C17H12O5 in P21
functional: r2SCAN+rVV10
shortest C–H distance: 1.08 Å
shortest C–O distance: 1.24 Å
nearest-neighbour C–C distance: 1.35 Å

Ba6In2Sn in Immm
functional: r2SCAN
nearest-neighbour In–In distance: 2.98 Å
shortest Ba–In distance: 3.57 Å
shortest Ba–Sn distance: 3.71 Å

Cr4Al3 in I4/mmm
functional: r2SCAN
nearest-neighbour Cr–Cr distance: 2.52 Å
shortest Cr–Al distance: 2.60 Å

Cm2Cl5 in C2/c
functional: r2SCAN
minimum Cm–Cl interatomic distance: 2.81 Å

UGeMoO6 in P42nm, #102
functional: r2SCAN+U
shortest Ge–O distance: 1.91 Å
shortest Mo–O distance: 2.12 Å
shortest U–O distance: 2.15 Å

CuCdPtO4 in Imma, #74
functional: r2SCAN+U
shortest Cu–O distance: 1.99 Å
shortest Pt–O distance: 2.02 Å
shortest Cd–O distance: 2.17 Å

TiV5(PO4)6 in P1, #1
functional: r2SCAN+U
shortest P–O distance: 1.50 Å
shortest Ti–O distance: 1.87 Å
shortest V–O distance: 1.91 Å

MoP2O6(P2O7) in P212121
functional: r2SCAN
shortest P–O distance: 1.45 Å
shortest Mo–O distance: 1.85 Å